First-principles data

Calculations on HfCuNiAl intermetallic [P6₃mc] with MACE-MPA-0 (machine-learned potential) yield a unit cell volume (8 atoms) of 119.3 Å³.
Calculations on Cr₃Sn intermetallic [Pm3̄n] with DFT-r2SCAN yield a unit cell volume of 107.4 Å³ and a number of formula units Z of 2.
Calculations on Mg₅ZnTeS₂Se₃ [P1] with AM05 yield a unit cell volume (12 atoms) of 305.5 Å³.
Calculations on sulfur (S) [Pmma] with DFT-PBE yield a unit cell volume (4 atoms) of 83.62 Å³.
With DFT-PBE, we obtain for Co3Ga2Sn2 [Cm] a unit cell volume of 229.0 Å³ and a number of formula units Z of 2.
With DFT-PBEsol, we obtain for Sr₄Te₂BrCl₃ [Cm] a unit cell volume of 634.3 Å³ and a number of formula units Z of 2.
Calculations on TiBC [P6₃/mmc] with DFT (LDA) yield a unit cell volume (Z = 2) of 46.45 Å³.
With DFT-PBEsol, we obtain for Cu3SnS5 [R3m] a unit cell volume (hexagonal axes) of 495.7 Å³ and a number of atoms in the cell of 27.
With HSEsol, we obtain for B2 PdAl a unit cell volume (2 atoms) of 27.84 Å³ and a volume per atom of 13.92 Å³.
Calculations on Al₃GaN₂As₂ [Amm2] with DFT-r2SCAN yield a unit cell volume of 253.2 Å³ and a number of atoms in the cell of 16.
Calculations on Ra₂B₂O₅ [P2₁/c] with DFT-r2SCAN yield a unit cell volume (Z = 4) of 612.0 Å³ and a volume per atom of 17.00 Å³.
Calculations on GeSi₈C [R3m] with GFN1-xTB (tight binding) yield a unit cell volume (hexagonal axes, Z = 3) of 598.8 Å³ and a volume per atom of 19.96 Å³.
Calculations on GeSc₂Se₂Te₂ [F222] with DFT-PBE yield a unit cell volume of 752.0 Å³ and a number of formula units Z of 4.
With DFT-PBE, we obtain for yttrium orthoaluminate (YAlO₃) [R3̄c] a unit cell volume (hexagonal axes, Z = 6) of 310.8 Å³.
With PET-OMat-S (machine-learned potential), we obtain for barium titanium hafnium oxide (BaTi₂HfO₆) [P4/mmm] a unit cell volume of 122.0 Å³ and a number of atoms in the cell of 10.
Calculations on Li₂AgAsSe₄ [I4̄2m] with DFT-PBEsol yield a unit cell volume (16 atoms) of 375.2 Å³.